First-principles data

crystal, symmetry, method, remark, result
Rb2S2, P-62m, r²SCAN+rVV10 with HSE06 band edges, only lower bounds, p type limit above valence band -0.35 eV
Si, -, r²SCAN with HSE06 band edges, -, p type limit above valence band -1.36 eV; n type limit below conduction band -1.27 eV
VOF3, P21/c, r²SCAN+rVV10 with HSE06 band edges, only lower bounds, p type limit above valence band 2.70 eV
pyrite-type GeN2, Pa-3, r²SCAN with HSE06 band edges, -, p type limit above valence band -0.66 eV; n type limit below conduction band 1.06 eV
CuAl3As2Se2, P-4m2, r²SCAN with HSE06 band edges, -, p type limit above valence band 0.20 eV; n type limit below conduction band 0.92 eV
SrCuScSe2S, Cmcm, r²SCAN with HSE06 band edges, -, p type limit above valence band -0.58 eV; n type limit below conduction band 0.46 eV
YB3O6, Ibam, r²SCAN with HSE06 band edges, only lower bounds, p type limit above valence band 1.00 eV; n type limit below conduction band 2.02 eV
ZnS, P3m1, r²SCAN with HSE06 band edges, -, p type limit above valence band -0.34 eV; n type limit below conduction band 0.16 eV